Calculated properties

DFT (r2SCAN) predicts that GaAc (Cmcm, #63) has a real part of the dielectric constant at a wavelength of 633 nm of 4.8 and an ε<sub>2</sub> at 633 nm of 21.
DFT (r2SCAN) gives Pt<sub>2</sub>ZnSe<sub>3</sub> (P-3m1, #164) a real part of the dielectric constant at a wavelength of 633 nm of 9.1 and an ε<sub>2</sub> at 633 nm of 19.